Simulation summary

Task: estimate the DFT (PBEsol) result for Ag8In3Sn (Imm2).
Answer: conventional cell volume (Z = 2) 444.2 Å³ and volume per atom 18.51 Å³